| Crystal | Symmetry | System | Functional | Remark | Result |
|---|---|---|---|---|---|
| K3TaS2Se2 | Fmm2 | on the lattice of Rb3TaS2Se2 | DFT-r2SCAN | - | lowest optical phonon at the zone centre (negative if imaginary) 42.42 cm⁻¹; mean electronic relative permittivity 3.424; long-wavelength refractive index (mean over directions) 1.850 |
| monoclinic Sc$_{3}$Na$_{2}$RbTe$_{6}$ | Cm, #8 | - | DFT-PBEsol | - | lowest optical phonon at the zone centre (negative if imaginary) 62.65 cm⁻¹ |
| La2InAl | P4/mmm | - | DFT-HSE06 | - | lowest optical phonon at the zone centre (negative if imaginary) 79.65 cm⁻¹ |
| CoMn8 | I4/mmm | - | PET-OMat-S (machine-learned potential) | not the ground state | lowest optical phonon at the zone centre (negative if imaginary) 132.8 cm⁻¹ |
| cubic NbTaSc$_{6}$O$_{2}$ | Fm$\bar{3}$m, #225 | - | SevenNet-0 (machine-learned potential) | - | lowest optical phonon at the zone centre (negative if imaginary) -155.4 cm⁻¹ |
| trigonal SnHf$_{2}$SSe$_{5}$ | P3m1, #156 | +2.4% [11$\bar{2}$0] uniaxial strain, lateral dimensions fixed | HSE06+D3(BJ) | - | lowest optical phonon at the zone centre (negative if imaginary) 21.38 cm⁻¹ |
| rhombohedral Al$_{4}$BAs$_{3}$Sb$_{2}$ | R3m, #160 | 1 GPa | DFT-PBEsol | - | lowest optical phonon at the zone centre (negative if imaginary) 35.90 cm⁻¹ |
| hexagonal TaSi$_{2}$ | - | 10 GPa | DFT-PBEsol | - | lowest optical phonon at the zone centre (negative if imaginary) 109.4 cm⁻¹ |
| t-Se | - | +1.5% [1$\bar{1}$00] uniaxial strain, lateral dimensions fixed | HSE06+D3 | - | lowest optical phonon at the zone centre (negative if imaginary) 84.10 cm⁻¹ |
| tetragonal In$_{4}$TiSc$_{3}$ | I4/mmm, #139 | in the unit cell of LuSc$_{3}$In$_{4}$ | DFT-HSE06 | - | lowest optical phonon at the zone centre (negative if imaginary) 31.55 cm⁻¹ |
| MgIn2Se4 | I-42m | +1.6% biaxial strain in the (110) plane, other dimensions held | DFT-HSE06 | - | lowest optical phonon at the zone centre (negative if imaginary) 65.55 cm⁻¹ |
| tetragonal Rh$_{2}$LaB$_{2}$P | I4/mmm, #139 | - | DFT-HSE06 | - | lowest optical phonon at the zone centre (negative if imaginary) -91.51 cm⁻¹ |